Simulation summary

lithium zinc vanadate (Cmcm); r2SCAN+U, scaled to measurement; Eem(Mn²⁺) from r²SCAN+U: 1.85 eV